We ran the Boltzmann equation for a metal (r2SCAN, scaled by Ziman's formula, with PBEsol's spin-orbit correction) on Sc7As5Te2 (R-3m) (spin-orbit: if heavy) and found that its phonon contribution to the resistivity at 77 K from Ziman's formula with the r2SCAN functional and any spin-orbit coupling (SOC) correction is 2.34 micro-ohm cm.
We ran the Boltzmann equation for a metal (r2SCAN, scaled by Ziman's formula, with PBEsol's spin-orbit correction) on the La-Hf-Pd compound La2HfPd9 (P4/mmm) and found that its phonon contribution to the resistivity at 77 K from Ziman's formula with the r2SCAN functional and any spin-orbit coupling (SOC) correction is 2.07 micro-ohm cm.